Simulation summary

| compound | symmetry | functional | unit cell volume [Å³] | number of atoms in the cell |
|---|---|---|---|---|
| trigonal rubidium iron molybdate | P-3m1 | r²SCAN+U | 210.7 | 12 |
| orthorhombic intermetallic W5Ta3Mo | Imm2 | EAM (force field) | 296.0 | 18 |